Computed values

SnRbAs (P3m1) by PBEsol -> unit cell volume 98.50 Å³, number of formula units Z 1
WMoSrBaO₈ (I4̄m2) by PBEsol -> unit cell volume (24 atoms) 426.8 Å³
Bi2S6O21 (P-1) by r2SCAN -> unit cell volume (58 atoms) 783.0 Å³, volume per atom 13.50 Å³
CuCoRu₂ (P6̄m2) by r2SCAN -> unit cell volume 50.24 Å³, number of formula units Z 1